Compound & Space group & Theory & Nearest-neighbour Ge–O distance [angstrom] & Nearest-neighbour Mg–O distance [angstrom] \\
\hline
MgGeO3 & P21/m & r2SCAN+rVV10 & 1.72 & 1.97 \\